- Lu4N2S3 (C2/m): r2SCAN meta-GGA mean Lu Bader volume 13.7 Å³, mean N Bader volume 17.9 Å³, mean S Bader volume 28.7 Å³
- orthorhombic EuGe2 (Cmmm), 151Eu Mössbauer spectrum: r2SCAN meta-GGA Eu isomer shift relative to EuF3 -10.0 mm/s, Eu quadrupole coupling constant -6.04 mm/s, europium electric field gradient (Vzz) -4.81 ×10²¹ V/m², electric field gradient asymmetry η at the europium nucleus 0.75